With optB88-vdW, we obtain for Yb3LuCo8 in P-4m2 (remark: 4f moments left out; another spin order may be lower) a net moment of 5.92 μB/formula unit.
With r2SCANh, we obtain for CaZrO2 in P6_3/mmc a net moment of 0.00 μB/formula unit.
With DFT (r2SCAN), we obtain for Tb11CdCoGe8Si3O40F2 in P-3m1 (remark: 4f moments left out) a net moment of 0.00 μB/formula unit.
With r2SCAN+D4, we obtain for NbO2F in Amm2 a net moment of 0.00 μB/formula unit.
Calculations on Fe2ZnGe in P4/mmm with DFT (PBEsol) (remark: another spin order may be lower) yield a net moment of 1.51 μB/formula unit.
Calculations on Cu3Ta2O8 in P-1 with hybrid DFT (HSE06) (remark: not the ground state) yield a net moment of 3.00 μB/formula unit.
Calculations on NaMo6S8 in P-3 with DFT (r2SCAN) (remark: the magnetic order is undecided) yield a net moment of 0.91 μB/formula unit.
Calculations on BeCO3 in P-6 with hybrid DFT (HSE06) yield a net moment of 0.00 μB/formula unit.
With DFT (r2SCAN), we obtain for Y4As3Se in I4/mmm a net moment of 0.00 μB/formula unit.
With DFT (r2SCAN), we obtain for Ti2MnNi3Sb3 in Imm2 a net moment of 4.89 μB/formula unit.
Calculations on TmMgAg in P-62m with DFT (PBE) (remark: 4f moments left out) yield a net moment of 0.00 μB/formula unit.
Calculations on InAlTeO6 in P312 with r2SCAN+rVV10 yield a net moment of 0.00 μB/formula unit.
Calculations on Hf2VMoSb2 in P-4m2 with DFT (r2SCAN) yield a net moment of 0.00 μB/formula unit.
With v2-sregTM, we obtain for Co6Al5Ge in Cmmm (remark: other calculations of this phase find no net moment) a net moment of 1.95 μB/formula unit.
Calculations on wurtz-stannite Ag2HgGeS4 with DFT (r2SCAN) yield a net moment of 0.00 μB/formula unit.
With DFT (r2SCAN), we obtain for Ac2Cu in R-3m a net moment of 0.00 μB/formula unit.
With rVV10, we obtain for V5Si3 in I4/mcm a net moment of 0.00 μB/formula unit.
With DFT (r2SCAN), we obtain for Tl2Cu9Se6 in P422 a net moment of 0.00 μB/formula unit.
Calculations on La3Yb in I4/mmm with DFT (r2SCAN) yield a net moment of 0.00 μB/formula unit.
With r2SCAN+U, we obtain for NaFe3O5 in F23 a net moment of 0.00 μB/formula unit.
Calculations on CaCO3 in R32 with optB86b-vdW yield a net moment of 0.00 μB/formula unit.
Calculations on SbAsO2F2 in P-1 with r2SCAN+D4 yield a net moment of 0.00 μB/formula unit.
With r2SCAN+rVV10, we obtain for Tl2TiS2 in P-3m1 a net moment of 0.00 μB/formula unit.
Calculations on TaWOs in I4mm with DFT (r2SCAN) yield a net moment of 0.00 μB/formula unit.
Calculations on PbGeS2 in R3m with r2SCAN+rVV10 yield a net moment of 0.00 μB/formula unit.
With DFT (PBEsol), we obtain for Fe8Co in I4/mmm a net moment of 19.82 μB/formula unit.
Calculations on Mn5GeSi2 in Amm2 with DFT (PBE) yield a net moment of 12.09 μB/formula unit.
Calculations on Mg5MnSb4 in P3m1 with r2SCAN+rVV10 yield a net moment of 0.00 μB/formula unit.
Calculations on KCoMnCl5 in C2/c with r2SCAN+U+rVV10 yield a net moment of 0.00 μB/formula unit.
With DFT (r2SCAN), we obtain for Ca2Bi5 in P4/mbm a net moment of 0.00 μB/formula unit.
With DFT (r2SCAN), we obtain for BaBiSnF7 in P-1 a net moment of 0.00 μB/formula unit.
Calculations on Zr2SbN2 in P-3m1 with DFT (PBEsol) yield a net moment of 0.00 μB/formula unit.